Computed values

## Fm-3m Xe(100) on Pm-3m Ca3PN(100)
r²SCAN+rVV10 results
work of interfacial separation: 0.142 J m⁻²
minimum interfacial distance: 3.46 Å
potential step due to the interface dipole: -0.477 eV

## Ga2AsP(100) (P-4m2) [zincblende (110)]/BeTe(110) (F-43m) interface
r²SCAN+rVV10 results
work of separation (WoS): 1.57 J m⁻²
minimum distance across the interface: 2.15 Å
interface dipole barrier: 0.12 eV

## IrP3(100) (Im-3)/Ge(100) (Fd-3m) interface
r²SCAN+rVV10 results
work of interfacial separation: 1.94 J m⁻²
minimum interfacial distance: 2.35 Å
potential step due to the interface dipole: 1.05 eV

## CsICl2(10-11) (R-3m)/SnO2(100) (P42/mnm) interface
r²SCAN+rVV10 results
work of interfacial separation: 0.41 J m⁻²
minimum interfacial distance: 2.15 Å
potential step due to the interface dipole: 0.45 eV

## Fd-3m YRh2(100) on P4/mmm TiAl(001), fit 2
r²SCAN+rVV10 results
work of interfacial separation: 4.43 J m⁻²
minimum interfacial distance: 2.38 Å
junction contact potential: -0.341 eV

## Na(110) (Im-3m)/CuAlSe2(101) (I-42d) interface
r²SCAN+rVV10 results
remark: this method failed a lab check: work of separation
work of interfacial separation: 0.835 J m⁻²

## Fddd Sc2S3(001) on I-42d CaGeN2(100)
r²SCAN+rVV10 results
work of interfacial separation: 1.61 J m⁻²
minimum interfacial distance: 2.02 Å
potential step due to the interface dipole: 0.168 eV

## TaC(100) (Fm-3m)/SrP(10-10) (P-62m) interface
r²SCAN+rVV10 results
remark: this method failed a lab check: work of separation
work of interfacial separation: 1.41 J m⁻²

## KLaO2(10-14) (R-3m)/HfZrO4(001) (P21) [ferroelectric hafnia (100)] interface
r²SCAN+rVV10 results
work of interfacial separation: 1.42 J m⁻²
minimum interfacial distance: 2.10 Å
potential step due to the interface dipole: -3.33 eV

## V2C(010) (Pbcn)/W(110) (Im-3m) interface
r²SCAN+rVV10 results
work of interfacial separation: 5.22 J m⁻²
minimum interfacial distance: 2.04 Å
junction contact potential: -1.46 eV

## Pnma Ca2Ge(100) on P4/nmm BaHfN2(001)
r²SCAN+rVV10 results
work of interfacial separation: 1.21 J m⁻²
minimum interfacial distance: 2.29 Å
potential step due to the interface dipole: 1.57 eV

## Ca(110) (Fm-3m)/NbPd3(112) (I4/mmm) interface, lattice match 3
r²SCAN+rVV10 results
work of interfacial separation: 2.27 J m⁻²
minimum interfacial distance: 2.51 Å
junction contact potential: -2.00 eV

## Zr3GeO8(101) (I-42m)/Ca2SiO4(010) (Pnma) interface
r²SCAN+rVV10 results
work of interfacial separation: 2.24 J m⁻²
minimum interfacial distance: 2.02 Å
potential step due to the interface dipole: 0.991 eV

## P-3c1 Mg4Nb2O9(0001) on P63/mmc MoSe2(0001)
r²SCAN+rVV10 results
work of interfacial separation: 0.429 J m⁻²
minimum interfacial distance: 2.82 Å
potential step due to the interface dipole: -0.0352 eV

## ZnF2(100) (P42/mnm)/Sr2Nb2O7(010) (Cmc21) interface
r²SCAN+rVV10 results
work of interfacial separation: 0.786 J m⁻²
minimum interfacial distance: 1.89 Å
potential step due to the interface dipole: 0.655 eV

## RuO2(110) (P42/mnm)/PdS(101) (P42/m) interface
r²SCAN+rVV10 results
remark: this method failed a lab check: work of separation
work of interfacial separation: 1.31 J m⁻²

## Cmcm Nb2B3(010) on R-3m NaYS2(0001)
r²SCAN+rVV10 results
remark: this method failed a lab check: work of separation
work of interfacial separation: 0.668 J m⁻²

## Fd-3m Lu2Ti2O7(110) on Fm-3m Li2S(110)
r²SCAN+rVV10 results
work of interfacial separation: 0.71 J m⁻²
minimum interfacial distance: 1.87 Å
potential step due to the interface dipole: -0.70 eV

## TaAs2(20-1) (C2/m)/W(110) (Im-3m) interface
r²SCAN+rVV10 results
work of interfacial separation: 3.62 J m⁻²
minimum interfacial distance: 2.45 Å
junction contact potential: 0.20 eV

## Au(111) (Fm-3m)/La2Si2O7(001) (P21/c) interface
r²SCAN+rVV10 results
remark: this method failed a lab check: work of separation
work of interfacial separation: 0.650 J m⁻²

## W(110) (Im-3m)/K(110) (Im-3m) interface
r²SCAN+rVV10 results
work of interfacial separation: 1.18 J m⁻²
minimum interfacial distance: 3.23 Å
junction contact potential: 2.78 eV

## V2AlC(0001) (P63/mmc)/Mg(0001) (P63/mmc) interface
r²SCAN+rVV10 results
work of interfacial separation: 2.70 J m⁻²
minimum interfacial distance: 2.68 Å
junction contact potential: 1.01 eV

## CuI(110) (F-43m)/CdS(110) (F-43m) interface
r²SCAN+rVV10 results
work of interfacial separation: 0.853 J m⁻²
minimum interfacial distance: 2.21 Å
potential step due to the interface dipole: -0.102 eV

## K2SiF6(111) (Fm-3m)/NaCl(100) (Fm-3m) interface
r²SCAN+rVV10 results
work of interfacial separation: 0.200 J m⁻²
minimum interfacial distance: 2.74 Å
potential step due to the interface dipole: -0.574 eV